Calculated properties

formula & symmetry & functional & remark & result \\
\hline
Li$_{3}$NiF$_{5}$ & P1, No. 1 & r²SCAN+U & - & unit-cell volume 169.7 Å³; number of atoms in the cell 18 \\
β-Na2S2 & P63/mmc & RPBE & - & unit-cell volume 193.9 Å³; number of formula units Z 2; volume per atom 24.24 Å³ \\
Pb$_{2}$O$_{3}$ & P2$_{1}$/c, No. 14 & r²SCAN+rVV10 & - & unit-cell volume 306.8 Å³; number of atoms in the cell 20 \\
MgAl$_{4}$ & P-1, No. 2 & EAM (force field) & doubtful & unit-cell volume (Z = 1) 87.15 Å³ \\
Au & - & LDA & - & unit-cell volume (4 atoms) 67.56 Å³ \\
NbZnPt$_{2}$ & P4/mmm, No. 123 & LDA & - & unit-cell volume (Z = 1) 59.86 Å³ \\
BaPAs & P2$_{1}$/m, No. 11 & PBEsol & - & unit-cell volume 156.2 Å³; number of atoms in the cell 6 \\
TaNiCu$_{4}$ & F-43m, No. 216 & HSE06 & - & unit-cell volume (Z = 4) 299.8 Å³ \\
Tl2CO3 & C2/m & r²SCAN+rVV10 & - & unit-cell volume (24 atoms) 409.7 Å³ \\
Cs3RbOI2 & Immm & r²SCAN & - & unit-cell volume 639.8 Å³; number of formula units Z 2; volume per atom 45.70 Å³ \\
MnFe$_{6}$Ga$_{6}$ & Immm, No. 71 & r²SCAN & - & unit-cell volume (Z = 2) 357.0 Å³ \\
Ni$_{3}$Ge$_{4}$ & C2/m, No. 12 & PET-OMat-S (machine-learned potential) & - & unit-cell volume (14 atoms) 206.5 Å³ \\